DFT results

Ba₃CrS₅ (P6₃/mcm) / DFT-r2SCAN / volume 25.0 Å³ per atom
V₁₂Rh₃Ga (Pmmm) / DFT-r2SCAN / plasma energy 2.45 eV / root-mean-square Fermi velocity 2.15 ×10⁵ m/s / resistivity–mean free path product (ρλ) 19.4 ×10⁻¹⁶ Ω m² / minimum plasma energy ħω_p 1.91 eV / Drude plasma energy (maximum over directions) 2.82 eV / best-axis ρλ 15.6 ×10⁻¹⁶ Ω m²